Calculated properties

At the r2SCAN+rVV10 level, CuS2F (C222_1, No. 20) shows a molar heat capacity at constant volume at 50 K of 21.6 J/(mol K), a molar heat capacity at constant volume at 100 K of 50.0 J/(mol K), a molar heat capacity at constant volume at 200 K of 77.2 J/(mol K), a molar heat capacity at constant volume at 298 K of 87.2 J/(mol K), a molar heat capacity at constant volume at 600 K of 96.0 J/(mol K) and a molar heat capacity at constant volume at 1000 K of 98.4 J/(mol K). At the PBEsol+DMFT level, zinc-blende cobalt mononitride (CoN) (+2% biaxial strain parallel to (110), zero out-of-plane strain) shows a Sommerfeld coefficient of 5.736 mJ/(mol K²). At the r2SCAN+rVV10 level, Sr2PdAu3Sb4 (P-4m2) shows a distance to the convex hull of 85 meV/atom, an E_coh per atom of 3.72 eV atom⁻¹, a density of states at the Fermi energy of 0.31 per eV per atom, a Sommerfeld constant without mass enhancement of 7.4 mJ/(mol K²), a density of 9.08 g/cm^3 and a formation energy with SOC of -0.626 eV atom⁻¹. According to PBEsol+DMFT, the Li-Sc-Ni compound LiSc2Ni (P4/mmm, No. 123) has a Sommerfeld coefficient of 7.916 mJ/(mol K²). According to r2SCAN meta-GGA, the Mn-Cu-In compound MnCu5In2 (P4/mmm, No. 123) has a distance to the convex hull of 54 meV/atom, an E_coh per atom of 3.45 eV atom⁻¹, a density of states at the Fermi energy of 0.25 per eV per atom, a Sommerfeld constant without mass enhancement of 4.64 mJ/(mol K²) and a density of 8.75 g/cm^3. According to PBEsol+DMFT, W2MoC2Si (Amm2, No. 38) has a Sommerfeld coefficient of 6.540 mJ/(mol K²). At the r2SCAN meta-GGA level, the Ni-Zn compound Ni3Zn22 (C2/m, No. 12) shows a distance to the convex hull of 0.0 meV/atom, an E_coh per atom of 1.99 eV atom⁻¹, a density of states at the Fermi energy of 0.16 per eV per atom, a Sommerfeld constant without mass enhancement of 9.5 mJ/(mol K²) and a density of 7.89 g/cm^3. At the r2SCAN meta-GGA level, CdSiAsP (I2_12_12_1, No. 24) shows a molar heat capacity at constant volume at 50 K of 25.6 J/(mol K), a molar heat capacity at constant volume at 100 K of 50.4 J/(mol K), a molar heat capacity at constant volume at 200 K of 77.6 J/(mol K), a molar heat capacity at constant volume at 298 K of 88.0 J/(mol K), a molar heat capacity at constant volume at 600 K of 96.4 J/(mol K) and a molar heat capacity at constant volume at 1000 K of 98.4 J/(mol K). According to PET-MAD, harmonic, on a structure that the potential relaxed and DFT didn't, Y2ZnAs2Se (R3m, No. 160) has an ω_upper/ω_lower of the lowest phonon gap (MLIP, 1 if none) of 1, a ZPE (MLIP) of 26.7 meV/atom and a S_vib (298 K, MLIP) of 218.4 J/(mol K). According to r2SCAN meta-GGA, lanthanum magnesium gallium nitride (La2MgGaN) (P4/mmm, No. 123) has a distance to the convex hull of 98 meV/atom, an E_coh per atom of 4.28 eV atom⁻¹, a density of states at the Fermi energy of 0.27 per eV per atom, a Sommerfeld constant without mass enhancement of 3.15 mJ/(mol K²) and a density of 5.63 g/cm^3. At the DFT (PBEsol) level, CaAg2In (Fm-3m) shows a lowest ω_opt(Γ) (< 0 if imaginary) of 70.93 1/cm, a linear CTE α_avg (300 K) of 25.99 10⁻⁶/K, an average Grüneisen parameter at 300 K of 2.588, an isobaric heat capacity Cp at T = 300 K of 104.20 J/(mol K) and an entropy (298.15 K) of 187.80 J/(mol K). At the r2SCAN, quasi-harmonic to first order, at constant pressure, with the electrons' part, if any level, Mn3Co3Ga2 (R3m) shows a r2SCAN-calculated heat capacity Cp at 300 K of 188.0 J/(mol K). At the r2SCAN+rVV10 level, Ba2MnTeSe2 (Pnma, No. 62) shows a lattice vibrational entropy at 50 K of 43.8 J/(mol K), a lattice vibrational entropy at 100 K of 112.2 J/(mol K), a lattice vibrational entropy at 200 K of 203.4 J/(mol K), a lattice vibrational entropy at 298 K of 260.4 J/(mol K), a lattice vibrational entropy at 600 K of 363.6 J/(mol K) and a lattice vibrational entropy at 1000 K of 439.8 J/(mol K). According to r2SCAN meta-GGA, the Y-Ag-Ga compound Y3Ag2Ga3 (Cmcm, No. 63) has a distance to the convex hull of 35 meV/atom, an E_coh per atom of 3.91 eV atom⁻¹, a density of states at the Fermi energy of 0.52 per eV per atom, a Sommerfeld constant without mass enhancement of 9.76 mJ/(mol K²) and a density of 6.61 g/cm^3. According to r2SCAN meta-GGA, rock-salt barium oxide (BaO) (Fm-3m, No. 225) has a linear CTE α_avg (300 K) of 14.42 10⁻⁶/K, an average Grüneisen parameter at 300 K of 1.802, an isobaric heat capacity Cp at T = 300 K of 48.00 J/(mol K) and an entropy (298.15 K) of 71.86 J/(mol K). In experiments on it, the linear thermal expansion coefficient is 17.8 10⁻⁶/K (cubic), the Grüneisen parameter is 1.56, the heat capacity is 47.4 J/(mol K) (298.15 K) and the standard entropy is 70.45 J/(mol K) (298 K). At the r2SCAN, quasi-harmonic to first order, at constant pressure, with the electrons' part, if any level, erbium nickel rhodium boride (ErNiRh2B) (P4/mmm, No. 123) shows a r2SCAN-calculated heat capacity Cp at 300 K of 110.5 J/(mol K). At the PBEsol+DMFT level, a 2D sheet of tantalum nickel telluride (TaNi2Te2) (Pnma, No. 62) (N = 2 layers) shows a Sommerfeld coefficient of 6.385 mJ/(mol K²). At the r2SCAN meta-GGA level, lithium neptunium zirconium sulfide (Li2NpZr2S6) (C2/m, No. 12) shows a distance to the convex hull of 58 meV/atom, an E_coh per atom of 5.14 eV atom⁻¹, a density of states at the Fermi energy of 0.34 per eV per atom, a Sommerfeld constant without mass enhancement of 8.7 mJ/(mol K²), a density of 4.55 g/cm^3 and a formation energy with SOC of -1.800 eV atom⁻¹. According to PBEsol+DMFT at 600 K with a fixed double counting, the Hf-Nb-In compound Hf2NbIn (Fm-3m, No. 225) (double counting: fixed, bands: pbesol, kelvin: 600) has a magnetic-ion PDOS normalized to the total DOS at the poorer DMFT gap edge (0 when the gap is absent or determined by a wide band) of 0.00 % and an electronic heat capacity coefficient by DMFT of 8.44 mJ/(mol K²). At the r2SCAN meta-GGA level, Rb2CrO4 (rubidium chromate) (Pnma, No. 62) shows a lattice vibrational entropy at 50 K of 35.7 J/(mol K), a lattice vibrational entropy at 100 K of 88.2 J/(mol K), a lattice vibrational entropy at 200 K of 161.7 J/(mol K), a lattice vibrational entropy at 298 K of 212.8 J/(mol K), a lattice vibrational entropy at 600 K of 317.8 J/(mol K) and a lattice vibrational entropy at 1000 K of 402.5 J/(mol K). Experiment gives it a standard entropy of 218 J/(mol K) (orthorhombic, 298 K). At the PBEsol+DMFT level, titanium zirconium vanadium telluride (TiZrVTe6) (Cm, No. 8) shows a Sommerfeld coefficient of 52.119 mJ/(mol K²). At the r2SCAN meta-GGA level, the La-Pd-Cu compound La2PdCu (Amm2, No. 38) shows a distance to the convex hull of 16 meV/atom, an E_coh per atom of 4.45 eV atom⁻¹, a density of states at the Fermi energy of 0.98 per eV per atom, a Sommerfeld constant without mass enhancement of 9.24 mJ/(mol K²) and a density of 7.29 g/cm^3. At the DFT (PBEsol) level, the Li-Cu-Sn compound Li2CuSn (F-43m, No. 216) shows a lowest ω_opt(Γ) (< 0 if imaginary) of 143.0 1/cm, a linear CTE α_avg (300 K) of 21.75 10⁻⁶/K, an average Grüneisen parameter at 300 K of 1.550, an isobaric heat capacity Cp at T = 300 K of 92.16 J/(mol K) and an entropy (298.15 K) of 116.72 J/(mol K). At the r2SCAN meta-GGA level, the Ag-Zn-Ga compound Ag5ZnGa2 (Immm, No. 71) shows a distance to the convex hull of 84 meV/atom, an E_coh per atom of 2.63 eV atom⁻¹, a density of states at the Fermi energy of 0.28 per eV per atom, a Sommerfeld constant without mass enhancement of 5.36 mJ/(mol K²) and a density of 8.99 g/cm^3. According to r2SCAN meta-GGA, rubidium lithium oxide (RbLiO) (Pnma, No. 62) has a molar heat capacity at constant volume at 50 K of 20.4 J/(mol K), a molar heat capacity at constant volume at 100 K of 34.8 J/(mol K), a molar heat capacity at constant volume at 200 K of 52.5 J/(mol K), a molar heat capacity at constant volume at 298 K of 61.8 J/(mol K), a molar heat capacity at constant volume at 600 K of 70.8 J/(mol K) and a molar heat capacity at constant volume at 1000 K of 73.2 J/(mol K). At the PBEsol+DMFT at 600 K with a fixed double counting level, YMnFeB2 (I-4m2) (double counting: fixed, bands: pbesol, kelvin: 600) shows a magnetic-ion PDOS normalized to the total DOS at the poorer DMFT gap edge (0 when the gap is absent or determined by a wide band) of 0.00 % and an electronic heat capacity coefficient by DMFT of 39.0 mJ/(mol K²). At the r2SCAN meta-GGA level, LaY2Mg3Ir2Pd (Amm2, No. 38) shows a distance to the convex hull of 3 meV/atom, an E_coh per atom of 4.65 eV atom⁻¹, a density of states at the Fermi energy of 0.58 per eV per atom, a Sommerfeld constant without mass enhancement of 12.24 mJ/(mol K²), a density of 7.58 g/cm^3 and a formation energy with SOC of -0.678 eV atom⁻¹. According to r2SCAN meta-GGA, BaCu2O2 (I41/amd) has a density at 300 K of 5.91 g/cm^3, a static bulk modulus of 73 GPa, a bulk modulus of elasticity at 0 K of 71 GPa, a bulk modulus of elasticity at 300 K of 70 GPa, a constant-pressure heat capacity at 300 K of 108.0 J/(mol K) and a specific heat capacity at 300 K of 0.365 kJ/(kg K). According to PBEsol+DMFT, Co2Ge2Si (P-3m1, No. 164) has a Sommerfeld coefficient of 6.735 mJ/(mol K²). At the r2SCAN meta-GGA level, CaMnCoC2 (I-4m2) shows a distance to the convex hull of 160 meV/atom, an E_coh per atom of 5.11 eV atom⁻¹, a density of states at the Fermi energy of 0.51 per eV per atom, a Sommerfeld constant without mass enhancement of 6.05 mJ/(mol K²) and a density of 4.94 g/cm^3. According to PBEsol+DMFT, cobalt copper antimonide (CoCuSb) (F-43m, No. 216) has a Sommerfeld coefficient of 12.153 mJ/(mol K²). At the r2SCAN+rVV10 level, strontium iridium antimonide (Sr3Ir2Sb4) (C2/m, No. 12) shows a distance to the convex hull of 118 meV/atom, an E_coh per atom of 4.33 eV atom⁻¹, a density of states at the Fermi energy of 0.38 per eV per atom, a Sommerfeld constant without mass enhancement of 8.10 mJ/(mol K²), a density of 7.78 g/cm^3 and a formation energy with SOC of -0.739 eV atom⁻¹.